{"formula": "Mg₃Zn₂", "sg": "P3̄m1", "xc": "SCAN", "volume of the conventional unit cell [Å³]": 97.41, "number of formula units Z": 1}
{"formula": "double perovskite La₂ZnPtO₆", "xc": "MACE-MPA-0 (machine-learned potential)", "volume of the conventional unit cell [Å³]": 261.8, "number of formula units Z": 2, "volume per atom [Å³]": 13.09}
{"formula": "NbV₃W₂", "sg": "Cmmm", "xc": "r2SCAN meta-GGA", "volume of the conventional unit cell [Å³]": 355.2, "number of formula units Z": 4, "volume per atom [Å³]": 14.80}
{"formula": "Hf₂ZrSiO₈", "sg": "P4̄2m", "xc": "GGA-PBEsol", "volume of the conventional unit cell (12 atoms) [Å³]": 123.7, "volume per atom [Å³]": 10.31}
{"formula": "NiC", "sg": "Cmcm", "xc": "SCAN", "volume of the conventional unit cell [Å³]": 64.49, "number of formula units Z": 4}
{"formula": "CuAlS2", "sg": "P-4m2", "xc": "GGA-PBEsol", "volume of the conventional unit cell (Z = 1) [Å³]": 72.64}
{"formula": "B2 VRu", "sg": "Pm-3m", "xc": "HSE06 hybrid DFT", "volume of the conventional unit cell [Å³]": 26.18, "number of atoms in the cell": 2}
{"formula": "Ba₄SiGeS₄Se₄", "sg": "Pm", "xc": "r2SCAN+rVV10", "volume of the conventional unit cell (14 atoms) [Å³]": 401.1}
{"formula": "MgInAlO₄", "sg": "R3m", "xc": "r2SCAN meta-GGA", "volume of the conventional unit cell (hexagonal axes, Z = 3) [Å³]": 233.8, "volume per atom [Å³]": 11.13}
{"formula": "CuAl₂Se₄", "sg": "P4̄2m", "xc": "GGA-PBEsol", "volume of the conventional unit cell [Å³]": 158.7, "number of formula units Z": 1}
{"formula": "Na₃BO₃", "sg": "P6₃/m", "xc": "GGA-PBE", "volume of the conventional unit cell (14 atoms) [Å³]": 177.2}
{"formula": "pyrite-type RuS₂", "sg": "Pa3̄", "xc": "PET-OMat-S (machine-learned potential)", "volume of the conventional unit cell (12 atoms) [Å³]": 180.4}
{"formula": "Cr₂PtN", "sg": "Pmmn", "xc": "r2SCAN meta-GGA", "volume of the conventional unit cell (Z = 2) [Å³]": 93.76}
{"formula": "CaAu₁₀Al₂", "sg": "Fmmm", "xc": "r2SCAN meta-GGA", "volume of the conventional unit cell (52 atoms) [Å³]": 976.0}
{"formula": "PtAgCu", "sg": "P3m1", "xc": "r2SCAN+D3(BJ)", "volume of the conventional unit cell [Å³]": 43.22, "number of atoms in the cell": 3}
{"formula": "Ta₃Sn", "sg": "Cmcm", "xc": "HSE06 hybrid DFT", "volume of the conventional unit cell (Z = 4) [Å³]": 299.2}
{"formula": "Y₄Ga₂Al", "sg": "R3̄m", "xc": "r2SCAN+SOC", "volume of the conventional unit cell (hexagonal axes) [Å³]": 534.5, "number of formula units Z": 3}
{"formula": "Ni₃Ag₂Cu₂", "sg": "C2/m", "xc": "GGA-PBEsol", "volume of the conventional unit cell (Z = 2) [Å³]": 174.8}
{"formula": "Mg₂Mn₂S₃Se", "sg": "R3m", "xc": "r2SCAN meta-GGA", "remark": "not the ground state", "volume of the conventional unit cell (hexagonal axes) [Å³]": 557.7, "number of formula units Z": 3}
{"formula": "AcLaTl2Te3Se", "sg": "Pm", "xc": "PET-OMat-S (machine-learned potential)", "volume of the conventional unit cell (Z = 1) [Å³]": 309.0}
{"formula": "Ca₅VO₆", "sg": "C2/m", "xc": "HSE06 hybrid DFT", "remark": "not the ground state", "volume of the conventional unit cell (24 atoms) [Å³]": 313.3}
{"formula": "Nb3N4", "sg": "I-43m", "xc": "r2SCAN meta-GGA", "volume of the conventional unit cell [Å³]": 655.2, "number of atoms in the cell": 56}
{"formula": "simple hexagonal Sn", "xc": "r2SCAN+rVV10", "volume of the conventional unit cell [Å³]": 27.04, "number of atoms in the cell": 1}
{"formula": "LiYbCu₂P₂", "sg": "P3̄m1", "xc": "r2SCAN meta-GGA", "volume of the conventional unit cell (6 atoms) [Å³]": 88.43}
{"formula": "ScZrCu2", "sg": "P4mm", "xc": "MACE-MPA-0 (machine-learned potential)", "volume of the conventional unit cell (4 atoms) [Å³]": 69.56}
{"formula": "B2 LiMg", "sg": "Pm3̄m", "xc": "MEAM (force field)", "volume of the conventional unit cell (Z = 1) [Å³]": 39.55, "volume per atom [Å³]": 19.77}
{"formula": "AuIn", "sg": "I4₁/amd", "xc": "HSE06 hybrid DFT", "volume of the conventional unit cell [Å³]": 163.4, "number of formula units Z": 4}
{"formula": "YInSnBr₆", "sg": "P312", "xc": "GGA-PBEsol", "volume of the conventional unit cell [Å³]": 324.3, "number of atoms in the cell": 9}
{"formula": "Bi₅Ga₄O₁₁", "sg": "Pmc2₁", "xc": "r2SCAN+rVV10", "volume of the conventional unit cell [Å³]": 629.6, "number of formula units Z": 2}
{"formula": "TiPt2", "sg": "I4/mmm", "xc": "PET-OMat-S (machine-learned potential)", "volume of the conventional unit cell (6 atoms) [Å³]": 94.67}
{"formula": "GaP", "xc": "GGA-PBEsol", "volume of the conventional unit cell [Å³]": 160.6, "number of formula units Z": 4}
{"formula": "TiVCN", "sg": "P4/mmm", "xc": "CHGNet 0.3.0 (machine-learned potential)", "volume of the conventional unit cell (4 atoms) [Å³]": 37.74}